Q: What does HSE06 + spin-orbit coupling give for the junction between Sn0.09375Ge0.90625 and Ga0.5625In0.4375P on Ge(110)?
A: The hole barrier from the first layer into the second is 1.202 eV, the theoretical first layer's gap is 0.364 eV and the theoretical second layer's gap is 1.942 eV.

Task: estimate the HSE06 + spin-orbit coupling result for the junction between Cd0.3125Zn0.6875Se and GaAs0.0625P0.625Sb0.3125 on Ge(110).
Answer: hole barrier from the first layer into the second -0.905 eV, theoretical first layer's gap 1.893 eV and theoretical second layer's gap 1.511 eV